Simulation summary

- KCuF6 (space group No. 166): r²SCAN electron effective mass 3.70 m₀
- Li6ZnI8 (space group No. 225): HSE06 calculated bandgap 3.1 eV
- CaSc2Te4 (space group No. 12): HSE06 with spin-orbit coupling HSE06 direct–fundamental gap difference including SOC 0.44 eV, Eg(HSE06) − Eg(HSE06+SOC) 0.30 eV
- IrNi6Ag (space group No. 123): r²SCAN (remark: doubtful) volume 12 Å3/atom
- Cr3CoB3 (space group No. 63): r²SCAN volume 9 Å3/atom
- CuZn2F6 (space group No. 58): r2SCAN+U ΔEf -2.3 eV per atom
- MnCuAuGa (space group No. 216): r²SCAN average QTAIM atomic volume of Mn 11.2 Å³, average QTAIM atomic volume of Cu 13.4 Å³, average QTAIM atomic volume of Au 21.0 Å³, average QTAIM atomic volume of Ga 13.5 Å³
- Zr2AuSb3 (space group P-4m2): r2SCAN+rVV10 total magnetic moment per atom 0.0 μ_B/atom
- amorphous 40.6Ta2O5-43.8TiO2-15.6Nb2O5 (mol%): r²SCAN (remark: a learned potential made the glass) ε(0) 21.877
- rutile SnO2 (space group No. 136), substitutional In on the Sn site paired with substitutional In on the Sn site (InSn–InSn): r²SCAN Eb ((In_Sn–In_Sn)′′ from In_Sn′ + In_Sn′, positive if bound) -0.39 eV
- Mg2Cu3S4Te (space group No. 160), +3% uniaxial strain along [0001]: PBEsol density of electronic states g(E) within roughly 0.2 eV on either side of the Fermi level 0.599 states/eV per atom, ΔE vs. the undeformed cell 4.706 meV per atom, tension-positive uniaxial stress 2.579 GPa
- La2GaP (space group No. 63): r2SCAN+rVV10 Fermi-level DOS projected onto La 5d orbitals (per eV per La atom) 0.77, Fermi-level DOS projected onto La 4f orbitals (per eV per La atom) 0.050, Fermi-level DOS projected onto Ga 4s orbitals (per eV per Ga atom) 0.008, Fermi-level DOS projected onto Ga 4p orbitals (per eV per Ga atom) 0.45, Fermi-level DOS projected onto P 3p orbitals (per eV per P atom) 0.081
- Cd4SeS3 (space group No. 160), vacant Cd site (VCd), site 3a at 0 0 0, in the growth that favours it most: r2SCAN+rVV10 with HSE06 band edges (remark: further charges may be stable) formation energy (EF = Eg/2) 1.45 eV
- CdZn4O5 (space group I-4m2), interstitial Zn, in the growth that favours it most: r2SCAN with HSE06 band edges (remark: further charges may be stable) defect formation energy at the valence band maximum (q = 0) 2.20 eV
- WTe2/MoxW1−xSe2 (x = 0.5) heterobilayer: r2SCAN+rVV10 adhesion energy 17.3 meV/Å^2, separation between the two sheets 3.73 Å, interfacial dipole step ΔV -0.0423 eV
- bazirite (BaZrSi3O9), at 600 K: r²SCAN κL 1.7 W/m-K, phonon thermal conductivity of the isotopically pure crystal 1.7 W/m-K, lattice thermal conductivity at a crystallite size of 100 nm 1.5 W/m-K, lattice heat diffusivity 0.66 mm²/s, isochoric volumetric heat capacity 2.52 MJ/(m³ K), anharmonic phonon linewidth as a percentage of phonon frequency (weighted by heat capacity) 4.1
- BaCaZnSe3 (space group No. 63): HSE06 high-frequency relative permittivity 5.34, RI 2.31, birefringence magnitude 0.069, normal-incidence reflectance below the band gap 0.157, electronic polarisability 22.9 Å³ per formula unit
- C16H19FO (space group No. 4): r2SCAN+rVV10 electric field gradient Vzz at O -16.8 ×10²¹ V/m², asymmetry parameter η of the O EFG tensor 0.31, O quadrupolar coupling magnitude 10.4 MHz, highest O NQR frequency 3.07 MHz, electric field gradient Vzz at F 27.6 ×10²¹ V/m², asymmetry parameter η of the F EFG tensor 0.02
- Sr5RhCl5 (space group No. 12): r2SCAN+rVV10 energy above the hull (EAH) 82 meV per atom, energy of cohesion 3.98 eV per atom, crystal density 3.39 g cm⁻³
- TaNbMo8 (space group No. 83), 1 + 1 superlattice: r²SCAN volume 16 Å3/atom
- Sr2CP2ClBr (space group No. 8): PBEsol static dielectric constant ε0 11
- MoNi3 on ZnO(10-10): r²SCAN interfacial energy 1.63 J m⁻²
- Eu2B5O9Cl (space group No. 34): r2SCAN shifted to the HSE06 gap direct absorption onset at α = 1 μm⁻¹ 3.92 eV, calculated absorption edge offset above Eg 0.57 eV, direct absorption onset at α = 10 μm⁻¹ 4.14 eV, coefficient of direct absorption for 589 nm light 0.00 per μm, ideal solar cell efficiency for a 0.5 μm thick absorber with direct absorption only 0.3 %
- KZrNTe (space group No. 129): r²SCAN calculated bandgap 0.0 eV
- Mg3BiSb (space group No. 2): r2SCAN+rVV10 (remark: without LO-TO splitting) top zone-centre optical mode 284 cm-1
- In3GaO6 (space group Cmc21): r²SCAN r2SCAN gap without SOC 1.31 eV
- YCuSe2 (space group No. 10), substitutional F on the Se site (FSe), site 2n at 0.26 0.5 0.17, in the growth that favours it most: r2SCAN with HSE06 band edges defect formation energy at the valence band maximum (q = +1) 0.77 eV, defect formation energy at the valence band maximum (q = 0) 2.35 eV, defect formation energy at the valence band maximum (q = -1) 4.26 eV
- Na3TlF6 (space group No. 14): G0W0 with spin-orbit coupling calculated bandgap 7.6 eV
- ScZr3 (space group No. 59): r²SCAN mean Bader effective charge QB of Sc 1.18 e, mean Bader effective charge QB of Zr -0.39 e
- CaNi2Zn3 (space group No. 191): r²SCAN L* (CIELAB colour) 77, CIELAB a* (+ red, − green) 0.00, CIELAB yellow-blue coordinate b* -7, chroma in the CIE L*a*b* colour space 7
- Ba2Mg4InSn3 (space group No. 115): r²SCAN ε1 at 633 nm 10, imaginary permittivity ε″ at 633 nm 14
- CsCuICl6 (space group P1): r2SCAN+rVV10 shifted to the HSE06 gap zero-frequency electronic refractive index 1.95, high-frequency relative permittivity 3.82, n at 589 nm 2.05, long-wavelength Δn 0.476, optical anisotropy Δn (589 nm) 0.575, Abbe's number 9.7